First-principles data

[DFT-r2SCAN] amorphous Ti59Ta33Ni8 (remark: a learned potential made the glass; some cells are partly ordered; this method failed its lab check): total thermal conductivity κ_tot at 600 K = 9.79 W/mK